ordered Hf0.5Ti0.5Sn2Al3 (I-42m) was studied in PET-MAD-S 1.6 (machine-learned potential), where its lowest optical phonon frequency at Γ (imaginary shown as negative) equals 84.43 cm⁻¹. Y2CuGe4O12 (P-1) was studied in r2SCAN, where its C24 equals -18.6 GPa, its C25 equals -8.8 GPa, its C26 equals -2.5 GPa, its C34 equals -24.6 GPa, its C35 equals -10.6 GPa and its C36 equals -38.2 GPa. Within r2SCAN+U, a (110)-oriented Mn2Fe3F13 surface (Cmmm) (remark: may be polar) is found to have a surface energy σ of 0.48 J/m². Ti3Mo3Ge2Si (P-62m) (+1% strain applied along the [0001] axis) was studied in r2SCAN, where its lowest optical phonon frequency at Γ (imaginary shown as negative) equals 122.7 cm⁻¹.